DFT-r2SCAN run on Ga2 Sn1 Y1 [P4/mmm, tetragonal] finished: unscreened plasma energy of free electrons = 7.23 eV, lowest plasmon = 14.01 eV, plasmonic quality −ε1/ε2 at 633 nm = 0.51, sunlight absorbed by an opaque piece = 26 %, daylight through a 10 nm film = 15 %, width of hyperbolic range = 0.00 eV